Simulation summary

Li6Ti2O7 (C2/c, #15) by r2SCAN meta-GGA -> shear modulus G 84 GPa, elastic modulus (E) 205 GPa
As (Cmce) by r2SCAN+rVV10 -> shear modulus G 18.2 GPa, elastic modulus (E) 45.9 GPa, Poisson's ratio 0.26, ρ_calc 5.29 g/cm³, modulus of hydrostatic compression 26.4 GPa, universal anisotropy factor AU 5.2 [experiment: density = 5.577 g/cm³ (arsenolamprite (orthorhombic, black phosphorus type), calculated from X-ray cell, natural mineral); As (R-3m): Young's modulus = 39 GPa, bulk modulus = 63.1 GPa (298 K)]
Sc2SnS4 (C2/m, #12) by r2SCAN+rVV10 -> shear modulus G 35 GPa, elastic modulus (E) 87 GPa
YScRh (P-62m, #189) by r2SCAN meta-GGA -> shear modulus G 14.3 GPa, elastic modulus (E) 40.7 GPa, Poisson's ratio 0.42, ρ_calc 5.97 g/cm³, modulus of hydrostatic compression 86.3 GPa, universal anisotropy factor AU 0.44
BaCaCuGa (R3m, #160) by r2SCAN+rVV10 -> shear modulus G 9.0 GPa, elastic modulus (E) 23.5 GPa, Poisson's ratio 0.31, ρ_calc 4.03 g/cm³, modulus of hydrostatic compression 18.5 GPa, universal anisotropy factor AU 2.5
RuAl2 (P6222, #180) by r2SCAN meta-GGA -> shear modulus G 114 GPa, elastic modulus (E) 283 GPa
Ta2VFe5B2 (P4/mbm, #127) by r2SCAN meta-GGA -> shear modulus G 158 GPa, elastic modulus (E) 382 GPa, Poisson's ratio 0.21, ρ_calc 10.9 g/cm³, modulus of hydrostatic compression 214 GPa, universal anisotropy factor AU 0.32
Hf2ON2 (P1, #1) by r2SCAN meta-GGA -> shear modulus G 108 GPa, elastic modulus (E) 280 GPa
BaLaPd4GeSi3 (P4/nmm) by DFT (PBEsol) -> shear modulus G 40 GPa, elastic modulus (E) 103 GPa
HfPt5As (P4/mmm, #123) by r2SCAN meta-GGA -> shear modulus G 54.5 GPa, elastic modulus (E) 150 GPa, Poisson's ratio 0.38, ρ_calc 17.6 g/cm³, modulus of hydrostatic compression 205 GPa, universal anisotropy factor AU 0.50
HfTi2Te6 (P-31m, #162) by r2SCAN+rVV10 -> shear modulus G 20.2 GPa, elastic modulus (E) 49.5 GPa, Poisson's ratio 0.23, ρ_calc 6.74 g/cm³, modulus of hydrostatic compression 27.5 GPa, universal anisotropy factor AU 1.3
Mg3ZnIn8S16 (P2/m, #10) by r2SCAN+rVV10 -> shear modulus G 28 GPa, elastic modulus (E) 76 GPa
orthorhombic CuGeO3 (Pmma, #51) by r2SCAN meta-GGA -> shear modulus G 29 GPa, elastic modulus (E) 72 GPa
NiPt3Al4 (R3, #146) by r2SCAN meta-GGA -> shear modulus G 83.9 GPa, elastic modulus (E) 220 GPa, Poisson's ratio 0.31, ρ_calc 11.2 g/cm³, modulus of hydrostatic compression 194 GPa, universal anisotropy factor AU 0.03
Y4Ru3 (I-43m) by r2SCAN meta-GGA -> shear modulus G 41.5 GPa, elastic modulus (E) 109 GPa, Poisson's ratio 0.32, ρ_calc 7.18 g/cm³, modulus of hydrostatic compression 99.0 GPa, universal anisotropy factor AU 0.61
MgCo2B2 (I4/mmm, #139) by r2SCAN meta-GGA -> shear modulus G 117 GPa, elastic modulus (E) 292 GPa, Poisson's ratio 0.25, ρ_calc 5.65 g/cm³, modulus of hydrostatic compression 193 GPa, universal anisotropy factor AU 0.38
Y3RuCu2 (P4/mmm, #123) by r2SCAN meta-GGA -> shear modulus G 41 GPa, elastic modulus (E) 106 GPa
Y2IrPtSi4 (Amm2, #38) by r2SCAN meta-GGA -> shear modulus G 54.5 GPa, elastic modulus (E) 145 GPa, Poisson's ratio 0.33, ρ_calc 7.82 g/cm³, modulus of hydrostatic compression 137 GPa, universal anisotropy factor AU 0.18
AgAuTa2S4 (P-3m1) by r2SCAN meta-GGA -> shear modulus G 40.3 GPa, elastic modulus (E) 108 GPa, Poisson's ratio 0.34, ρ_calc 8.81 g/cm³, modulus of hydrostatic compression 105 GPa, universal anisotropy factor AU 4.3
Zr7N6H2 (P63/mmc, #194) by r2SCAN meta-GGA -> shear modulus G 146 GPa, elastic modulus (E) 363 GPa
ZnGa (Cmcm) by r2SCAN meta-GGA -> shear modulus G 25.9 GPa, elastic modulus (E) 69.5 GPa, Poisson's ratio 0.34, ρ_calc 7.01 g/cm³, modulus of hydrostatic compression 72.6 GPa, universal anisotropy factor AU 1.9
Rb2CrO4 (Pnma, #62) by r2SCAN+rVV10 -> shear modulus G 17 GPa, elastic modulus (E) 43 GPa
AgMoO3F (P21/m, #11) by r2SCAN meta-GGA -> shear modulus G 15.9 GPa, elastic modulus (E) 44.4 GPa, Poisson's ratio 0.40, ρ_calc 5.32 g/cm³, modulus of hydrostatic compression 63.9 GPa, universal anisotropy factor AU 12
Zn2FeTeO6 (P1) by r2SCAN+U -> shear modulus G 54.3 GPa, elastic modulus (E) 147 GPa, Poisson's ratio 0.35, ρ_calc 6.24 g/cm³, modulus of hydrostatic compression 164 GPa, universal anisotropy factor AU 0.51